formula & symmetry & method & remark & result \\
\hline
C$_{18}$H$_8$Cl$_4$O$_2$ & C2/c & r²SCAN+rVV10 & - & unit cell volume (128 atoms) 1531 Å³ \\
Mn$_3$Co$_4$Ge & P4/mmm & GGA-PBEsol & - & cell volume V 89.98 Å³; number of atoms in the cell 8 \\
Ag$_2$HgGeTeS$_3$ & Cm & r²SCAN+rVV10 & - & conventional cell volume 390.2 Å³; number of atoms in the cell 16 \\
Ba$_2$Ag$_3$HgGa$_6$ & P$\bar{6}$m2 & HSE12s & - & unit cell volume 269.4 Å³; number of formula units Z 1 \\
CrCS & Pmn2$_1$ & GGA-PBEsol & - & volume of the unit cell (6 atoms) 64.45 Å³ \\
CoGa$_2$Se$_4$ & I$\bar{4}$2m & r²SCAN & - & unit cell volume (14 atoms) 332.9 Å³ \\
Mg$_2$CdSc$_6$Zn$_3$ & Cmmm & GGA-PBEsol & - & unit-cell volume (24 atoms) 479.5 Å³; volume per atom 19.98 Å³ \\
ZrNi2Al5 & I4/mmm & r²SCAN+rVV10 & - & conventional cell volume 230.1 Å³; number of formula units Z 2 \\
Hf$_2$Pd$_2$Au$_2$InAl & P$\bar{4}$m2 & r²SCAN & - & unit cell volume 141.1 Å³; number of formula units Z 1 \\
Ta2Ru3Al & Cmmm & OFR2 & - & unit-cell volume 177.3 Å³; number of atoms in the cell 12; volume per atom 14.78 Å³ \\
Mg$_4$Pt$_2$GaSi & P$\bar{6}$m2 & r²SCAN & - & volume of the conventional unit cell 138.2 Å³; number of formula units Z 1 \\
ScAsTe & P4/nmm & GGA-PBEsol & - & unit cell volume 128.1 Å³; number of atoms in the cell 6; volume per atom 21.35 Å³ \\
Sn2TiS2Se4 & P-3m1 & rev-vdW-DF2 & - & volume of the unit cell 215.1 Å³; number of atoms in the cell 9 \\
Sc$_4$AsS$_3$ & Cmmm & r²SCAN & - & unit cell volume (16 atoms) 295.8 Å³; volume per atom 18.49 Å³ \\
Mn3FePdNi3 & P4mm & MACE-MPA-0 (machine-learned potential) & doubtful: it relaxed to a cell whose proportions differ from the given one's by over 8% & unit cell volume 104.6 Å³; number of formula units Z 1 \\
Ti$_3$NbPd$_2$ & P4/mmm & HSE & - & cell volume V (6 atoms) 96.67 Å³ \\